| Crystal | Symmetry | Method | Result |
|---|---|---|---|
| Am1 Ba2 Mo1 O6 | C2/m | r2SCAN+U | occupation n_4d per Mo atom 3.5; E_F-referenced center of mass of the occupied Mo 4d partial DOS -5.03 eV; occupation n_2p per O atom 4.9; E_F-referenced center of mass of the occupied O 2p partial DOS -4.02 eV |
| Al2 O7 Pb1 Sb2 | R32 | r2SCAN | occupation n_6s per Pb atom 1.9; Pb 6s-band center vs. VBM (occupied states) -5.75 eV; occupation n_6p per Pb atom 0.8; Pb 6p-band center vs. VBM (occupied states) -3.38 eV; occupation n_3p per Al atom 0.7; Al 3p-band center vs. VBM (occupied states) -3.97 eV |
| F8 Na2 Sn1 Ti1 | Cmmm | r2SCAN | occupation n_2p per F atom 5.6; F 2p-band center vs. VBM (occupied states) -4.54 eV |
| Al3 Y5 | P63/mcm | r2SCAN | occupation n_4d per Y atom 1.9; E_F-referenced center of mass of the occupied Y 4d partial DOS -1.16 eV; occupation n_3p per Al atom 2.5; E_F-referenced center of mass of the occupied Al 3p partial DOS -1.20 eV |
| Ni6AlGe | P4/mmm | r2SCAN | occupation n_3d per Ni atom 8.9; E_F-referenced center of mass of the occupied Ni 3d partial DOS -2.07 eV; occupation n_3p per Al atom 2.4; E_F-referenced center of mass of the occupied Al 3p partial DOS -4.36 eV; occupation n_4s per Ge atom 1.5; E_F-referenced center of mass of the occupied Ge 4s partial DOS -9.69 eV |
| Bi5 Mn1 Nd3 | P63/mcm | r2SCAN+rVV10 | occupation n_5d per Nd atom 2.2; occupation n_3d per Mn atom 5.5; E_F-referenced center of mass of the occupied Mn 3d partial DOS -3.48 eV; occupation n_6s per Bi atom 1.7; E_F-referenced center of mass of the occupied Bi 6s partial DOS -10.88 eV; occupation n_6p per Bi atom 3.5 |
| Nb1 Sn4 Ti1 | I4/mcm | r2SCAN | occupation n_5p per Sn atom 2.6; E_F-referenced center of mass of the occupied Sn 5p partial DOS -2.73 eV |
| Cu6 S8 Sn1 W1 | F-43m | r2SCAN | occupation n_3p per S atom 4.7; S 3p-band center vs. VBM (occupied states) -4.11 eV |
| NaCr2CmO8 | I-4m2 | r2SCAN | occupation n_3d per Cr atom 3.9; Cr 3d-band center vs. VBM (occupied states) -4.10 eV; per-atom curium 6d orbital population (occupied states) 1.1; center of gravity of occupied Cm 6d states relative to the valence band edge E_v -3.24 eV; per-atom curium 5f orbital population (occupied states) 7.1; center of gravity of occupied Cm 5f states relative to the valence band edge E_v -0.52 eV |
| H1 In1 O4 Se1 | P-1 | r2SCAN | occupation n_4p per Se atom 2.1; Se 4p-band center vs. VBM (occupied states) -4.58 eV; occupation n_2p per O atom 4.9; O 2p-band center vs. VBM (occupied states) -2.50 eV |
| scheelite-type LuVO4 | - | r2SCAN | occupation n_2p per O atom 4.8; O 2p-band center vs. VBM (occupied states) -2.38 eV |
| K2 Sn1 Te4 Th1 | P2/m | r2SCAN+rVV10 | occupation n_3p per K atom 6.0; K 3p-band center vs. VBM (occupied states) -14.15 eV; occupation n_6d per Th atom 2.4; occupation n_5f per Th atom 0.6; Th 5f-band center vs. VBM (occupied states) -1.43 eV; occupation n_5s per Sn atom 1.9 |
| In1 Pd2 Pt5 | Pbam | r2SCAN | occupation n_4d per Pd atom 9.3; E_F-referenced center of mass of the occupied Pd 4d partial DOS -2.79 eV; occupation n_5d per Pt atom 9.0; E_F-referenced center of mass of the occupied Pt 5d partial DOS -3.06 eV; occupation n_5s per In atom 1.1; E_F-referenced center of mass of the occupied In 5s partial DOS -6.88 eV |
| Cs3Ca2I2Cl5 | I4/mmm | r2SCAN+rVV10 | occupation n_5p per Cs atom 6.0; Cs 5p-band center vs. VBM (occupied states) -6.76 eV; occupation n_5p per I atom 5.7; I 5p-band center vs. VBM (occupied states) -0.42 eV; occupation n_3p per Cl atom 5.8; Cl 3p-band center vs. VBM (occupied states) -2.09 eV |
| Cu3 Mn1 Pt4 | I4/mmm | r2SCAN | occupation n_3d per Mn atom 5.5; E_F-referenced center of mass of the occupied Mn 3d partial DOS -2.92 eV; occupation n_5d per Pt atom 9.1; E_F-referenced center of mass of the occupied Pt 5d partial DOS -3.16 eV; occupation n_3d per Cu atom 9.7; E_F-referenced center of mass of the occupied Cu 3d partial DOS -2.39 eV |
| Br4 Hg2 Np1 | P-1 | r2SCAN+U | occupation n_5d per Hg atom 10; Hg 5d-band center vs. VBM (occupied states) -5.85 eV; occupation n_6d per Np atom 1.7; occupation n_5f per Np atom 4.2; Np 5f-band center vs. VBM (occupied states) -0.49 eV; occupation n_4p per Br atom 5.4 |